Computed values

According to r²SCAN+rVV10, silver zinc indium selenide (AgZnInSe3) (Cm) has a net magnetic moment per formula unit of 0.00 μB.

At the LAK level, CoRh (P-6m2) shows a net magnetic moment per formula unit of 2.85 μB.

At the r²SCAN+rVV10 level, cesium lithium bromide (Cs2LiBr3) (Cmcm) shows a net magnetic moment per formula unit of 0.00 μB.

At the MN15-L level, NiIr3 (Pm-3m) (remark: doubtful) shows a net magnetic moment per formula unit of 2.61 μB.

At the r2SCAN meta-GGA level, the Ti-Ag-Hg compound TiAg5Hg (P4/nmm) shows a net magnetic moment per formula unit of 0.00 μB.

At the rev-vdW-DF2 level, ClF·HF (P21/m) shows a net magnetic moment per formula unit of 0.00 μB.

According to r²SCAN+rVV10, ClO3ScSr2 (C2/m) has a net magnetic moment per formula unit of 0.00 μB.

According to r2SCAN meta-GGA, Sc2Fe2CoAl (C2/m) (remark: another spin order may be lower) has a net magnetic moment per formula unit of 3.87 μB.

According to r²SCAN+rVV10, MnRh5Cu2 (I4/mmm) (remark: other calculations of this phase find no net moment) has a net magnetic moment per formula unit of 2.53 μB.

At the r2SCAN meta-GGA level, Ba2Ru3O10 (C2/m) shows a net magnetic moment per formula unit of 0.00 μB.

At the HSE06 hybrid DFT level, lead nickel bromide (PbNi2Br6) (P-31m) (remark: another spin order may be lower) shows a net magnetic moment per formula unit of 4.00 μB.

According to DFT (PBE), CuGa2O4 (copper(II) gallate) (Fd-3m) (remark: not the ground state) has a net magnetic moment per formula unit of 0.00 μB.

According to r2SCAN meta-GGA, the Sc-Zn-Ga compound Sc2ZnGa (Fm-3m) has a net magnetic moment per formula unit of 0.00 μB.

According to r²SCAN+U, nickel iron tantalum oxide (NiFe2TaO6) (P1) has a net magnetic moment per formula unit of 7.0 μB.

At the BEEF-vdW level, lead chromium fluoride (PbCrF6) (R-3m) (remark: another spin order may be lower) shows a net magnetic moment per formula unit of 2.0 μB.

At the r2SCAN meta-GGA level, scandium technetium carbide (ScTc3C) (Pm-3m) shows a net magnetic moment per formula unit of 2.35 μB.

At the DFT (PBE) level, LiVI3 (R3c) shows a net magnetic moment per formula unit of 3.0 μB.

At the HSE06+D3 level, CuBr (copper(I) bromide) (Cmme) shows a net magnetic moment per formula unit of 0.00 μB.

At the WC level, SrMgCoGa2 (P4/mmm) (remark: doubtful) shows a net magnetic moment per formula unit of 0.01 μB.

At the r2SCAN meta-GGA level, Ti6Rh5Au (Immm) shows a net magnetic moment per formula unit of 0.00 μB.

At the r²SCANh level, CuLu3S7Si (P63) shows a net magnetic moment per formula unit of 0.00 μB.

According to r²SCAN+rVV10, rubidium dysprosium oxide (Rb3DyO3) (C2/m) (remark: 4f moments left out) has a net magnetic moment per formula unit of 0.00 μB.

According to r2SCAN meta-GGA, sodium lithium neptunium sulfide (Na2LiNp3S6) (C2/m) has a net magnetic moment per formula unit of 0.00 μB.

At the r2SCAN meta-GGA level, LiScMo2O8 (P-3m1) shows a net magnetic moment per formula unit of 0.00 μB.